First-principles data

With r2SCAN meta-GGA, we obtain for Sc<sub>6</sub>NiIr<sub>5</sub> (space group Cmmm, no. 65) a heat of formation of -1.0 eV/atom.